Simulation summary

Compound & Symmetry & Case & Functional & Remark & Surface formation energy [J m-2] \\
\hline
SrAu2Al2 & P4/nmm & (100) surface, 8.9 Å film & DFT-r2SCAN & - & 1.0 \\
PbCs2F6 & No. 164 & (11-20) slab, 12.8-Å-thick slab & DFT-HSE06 & - & 0.2 \\
Ti8Ge16O47Se & No. 1 & (100) slab & DFT-r2SCAN & perhaps lowered by a distortion & 0.7 \\
Al5Co4Ta & No. 123 & (110) slab, 8.0-Å-thick slab & DFT-r2SCAN & - & 2.4 \\
Cu2CaSi & No. 166 & (10-10) slab, 7.1-Å-thick slab & PET-OMAD-S (machine-learned potential) & - & 1.4 \\
Ti2Cr2N5 & No. 12 & (010) slab & DFT-r2SCAN & - & 1.3 \\
Cd2MgSe3 & No. 164 & (10-10) slab, 10.3-Å-thick slab & PET-OMAD-S (machine-learned potential) & - & 0.7 \\
thorianite (thorium(IV) oxide) & - & (110) slab, outermost layer ThO2, subsurface ThO2 & DFT-r2SCAN & - & 1.4 \\
InCo2Nd2 & No. 127 & (211) slab & DFT-r2SCAN & - & 1.1 \\
rock-salt sodium hydride & - & (210) slab, outermost layer NaH, subsurface NaH & DFT-r2SCAN & - & 0.4 \\
Ti2PoO6 & No. 12 & (110) slab & DFT-r2SCAN & perhaps lowered by a distortion & 0.7 \\
MnBe & Pm-3m & (100) surface & DFT-r2SCAN & - & 2.1 \\
Hf5O2 & No. 15 & (510) slab & DFT-r2SCAN & - & 1.9 \\
PbY4Ti3O14 & R-3m & (21-31) surface & DFT-r2SCAN & may be polar & 1.3 \\
Al2Si2O7 & No. 12 & (110) slab & DFT-r2SCAN & - & 0.8 \\
Y2Ba3O6 & No. 139 & (001) slab & DFT-r2SCAN & - & 0.7 \\
Al2Cu3Ti & No. 194 & (10-10) slab, 7.1-Å-thick slab & SG4 & doubtful: it includes the strain energy of another functional's geometry & 2.1 \\
VTi3C3 & No. 63 & (001) slab, outermost layer VTi3C3, subsurface VTi3C3 & DFT-r2SCAN & - & 1.8 \\
CaFe2O4 (monocalcium ferrite) & No. 62 & (001) slab, outermost layer O, subsurface O and Ca & r2SCAN+U & - & 1.4 \\
Ag4MgLi & No. 12 & (20-1) slab & DFT-r2SCAN & - & 0.9 \\
WMo6 & R-3m & (11-26) surface & r2SCAN+D4 & - & 3.7 \\
NbTiHf2N4 & No. 160 & (11-20) slab, 7.8-Å-thick slab & MACE-MPA-0 (machine-learned potential) & - & 2.3 \\
OsRu5Ti6P6 & No. 38 & (231) slab & r2SCAN+rVV10 & - & 2.0 \\
Y2SrO2 & No. 139 & (107) slab & DFT-PBEsol & - & 0.7 \\
PbSiP2 & No. 122 & (100) slab & r2SCAN+rVV10 & perhaps lowered by a distortion & 0.7 \\
D8m pentavanadium trisilicide & - & (101) slab, 8.4-Å-thick slab & DFT-HSE06 & doubtful: it includes the strain energy of another functional's geometry & 2.4 \\
ZnSr2NAs & No. 11 & (100) slab, 13.0-Å-thick slab & TM & doubtful: it includes the strain energy of another functional's geometry & 0.7 \\
N6SO2 & No. 15 & (110) slab & r2SCAN+rVV10 & perhaps lowered by a distortion & 0.1 \\
RhFe6Ge & No. 123 & (113) slab & DFT-r2SCAN & - & 2.1 \\
AlAu & No. 129 & (001) slab, 10.5-Å-thick slab & DFT-PBEsol & - & 1.0 \\
K3SbS3 (potassium trithioantimonate(III)) & No. 198 & (100) slab & r2SCAN+rVV10 & - & 0.3 \\
Pt2Mg2H & No. 64 & (010) slab & DFT-PBEsol & - & 1.0 \\